Simulation summary

formula; space group; system; theory; average isomer shift relative to Ir metal [mm/s]
ScIr2Si4; Pnma; 193Ir Mössbauer spectrum; r2SCAN; 0.92
Ti3FeIr2Ga2Al; Amm2; 193Ir Mössbauer spectrum; r2SCAN; 1.19